Calculations on neutral interstitial H in Mg2Rh2Sr [I4/mmm, no. 139] (25 atoms per supercell, pure elements as reference) with r2SCAN+D3(BJ)-ATM yield a formation energy of -0.58 eV.
Calculations on a neutral Cr vacancy in CrN2 [P63/mmc] (54-atom cell, N-rich) with DFT (PBEsol) yield a formation energy of 4.94 eV.